DFT results

Q: What does r²SCAN give for CuHgInTe<sub>3</sub> (space group Cm) (remark: without scattering by electrons)?
A: The r2SCAN-BTE κ<sub>l</sub> ∥ a at 300 K is 1.65 W/m-K, the lattice thermal conductivity along the b axis at 300 K (BTE, r2SCAN) is 1.91 W/m-K, the r2SCAN BTE lattice thermal conductivity along c at 300 K is 1.58 W/m-K, the direction-averaged phonon thermal conductivity of the isotopically pure crystal at 300 K from the Boltzmann transport equation with r2SCAN is 1.68 W/m-K and the largest eigenvalue of κ<sub>lat</sub> (r2SCAN, phonon BTE, T = 300 K) is 1.91 W/m-K.

Task: estimate the r²SCAN result for Pd4Zn3Si (space group I4/mmm).
Answer: product of resistivity and electron mean free path along the least favourable axis 9.15 ×10⁻¹⁶ Ω m²

Q: What does r²SCAN+rVV10 give for the (100) surface of LaBN2 (space group P21)?
A: The surface energy γ is 1.3 J/m^2.

Q: What does r²SCAN give for Zr<sub>2</sub>Rh<sub>4</sub>In<sub>3</sub> (space group C2/m)?
A: The real part of the dielectric function at 633 nm is 7.6 and the dielectric loss factor ε″ at 633 nm wavelength is 21.

Q: What does r²SCAN give for HgGa<sub>4</sub>P<sub>4</sub>Se (0001) (space group R3m) (terminated by half a plane of Hg over P, from the bulk band edges)?
A: The surface ionization potential (IP) is 4.5 eV.

Task: estimate the r²SCAN+rVV10 with HSE06 band edges result for the rock salt-structured MgO(110)/Sn(100) interface.
Answer: n-type Schottky barrier 2.92 eV

Task: estimate the r²SCAN result for Ti<sub>3</sub>VGe<sub>2</sub>C<sub>2</sub> (space group P3m1).
Answer: local magnetic moment on V 0.42 μ_B

Q: What does r²SCAN + spin-orbit coupling give for hole transport in BaMoON<sub>2</sub> (space group C222<sub>1</sub>) (remark: The undoped crystal's own electrons and holes change the coefficient by 10 μV/K or more up to 10¹⁸ per cm³ at 900 K, and the second set's often at heavier doping and lower temperature too. Those values hang on the gap, and on giving electrons and holes the same relaxation time. r2SCAN usually makes a gap too narrow. HSE06 gives these bands a gap of 1.85 eV)?
A: The peak thermoelectric power factor per relaxation time at 300 K is 12 ×10¹⁰ W/(m K² s), the peak thermoelectric power factor per relaxation time at 600 K is 20 ×10¹⁰ W/(m K² s) and the peak thermoelectric power factor per relaxation time at 900 K is 24 ×10¹⁰ W/(m K² s).